Calculated properties

Task: estimate the GGA-PBEsol result for orthorhombic YSc2InN4 in Cmmm.
Answer: minimum optical phonon frequency ω_min at the Γ point (imaginary modes negative) 119.6 cm-1

Q: What does PET-OMat, quasi-harmonic to first order, on a structure that the potential relaxed and DFT didn't give for orthorhombic TbRe2AlC in Cmcm?
A: The MLIP-predicted CLTE at T = 300 K, averaged over the three axes is 6.6 ×10⁻⁶ K⁻¹, the linear thermal expansion coefficient along the a axis at 300 K from a machine-learning potential is 33.8 ×10⁻⁶ K⁻¹, the αb (300 K, MLIP) is -4.0 ×10⁻⁶ K⁻¹ and the thermal expansion coefficient along the c axis at 300 K from a machine-learned potential is -10.1 ×10⁻⁶ K⁻¹.